DFT results

| compound | symmetry | theory | result |
|---|---|---|---|
| rhombohedral ordered YSe0.5S0.5 | #160 | r2SCAN meta-GGA | number of electrons in occupied 4d states per Y atom 2.2; number of electrons in occupied 4p states per Se atom 4.7; band center ε_4p − E_F of occupied Se states -4.64 eV; number of electrons in occupied 3p states per S atom 4.5; band center ε_3p − E_F of occupied S states -5.72 eV |
| monoclinic Ca2MnVO7 | #8 | r²SCAN+U | number of electrons in occupied 3d states per Mn atom 4.8; band center ε_3d − E_VBM of occupied Mn states -4.30 eV; number of electrons in occupied 3d states per V atom 2.9; band center ε_3d − E_VBM of occupied V states -3.58 eV; number of electrons in occupied 2p states per O atom 4.9; band center ε_2p − E_VBM of occupied O states -2.61 eV |